Computed values

Al6N2P2SbAs (space group P1) by r²SCAN → unit cell volume (Z = 1) 214.8 Å³
Y2PdCu3Ge4 (space group P-4m2) by r²SCAN → cell volume 171.5 Å³, number of formula units Z 1, volume per atom 17.15 Å³
NbRuSi (space group I4mm) by r2SCAN+D3(BJ)-ATM → cell volume (6 atoms) 85.52 Å³
Ti2CIn MAX phase by GGA-PBEsol → unit cell volume 117.4 Å³, number of atoms in the cell 8
SnSiO4 (space group Cmmm) by GGA-PBEsol → unit-cell volume 119.2 Å³, number of formula units Z 2, volume per atom 9.934 Å³
B2 WMo by PET-OMAD-S (machine-learned potential) → unit cell volume 31.00 Å³, number of formula units Z 1, volume per atom 15.50 Å³
indium monophosphide by r²SCAN → cell volume V (Z = 4) 205.9 Å³, volume per atom 25.73 Å³
Sr6AgPt (space group R-3) by r²SCAN → unit cell volume (hexagonal axes) 1086 Å³, number of atoms in the cell 24, volume per atom 45.25 Å³
ZnSnAsP (space group Cc) by PET-OMat-S (machine-learned potential) → unit cell volume 395.4 Å³, number of atoms in the cell 16
C12H10Cl2HgN2O4 (space group P-1) by PET-OMat-S+D3(BJ) (machine-learned potential) → volume of the unit cell (31 atoms) 350.5 Å³
AgPd7Al8 (space group Cm) by r²SCAN → conventional cell volume (Z = 2) 496.0 Å³
Ba3Cu (space group P-6m2) by r²SCAN → cell volume V (Z = 1) 205.8 Å³
zirconium oxide sulfide (space group Pnma) by r²SCAN → unit-cell volume (12 atoms) 177.8 Å³
GaAuBi2 (space group R3m) by r²SCAN → volume of the unit cell (hexagonal axes, Z = 3) 385.2 Å³
tetragonal double perovskite Sr2NiOsO6 by r²SCAN → unit-cell volume (20 atoms) 241.2 Å³, volume per atom 12.06 Å³
Cs2K2Ta3BiO12 (space group Fmmm) by MACE-MPA-0 (machine-learned potential) → conventional cell volume (Z = 4) 1148 Å³, volume per atom 14.35 Å³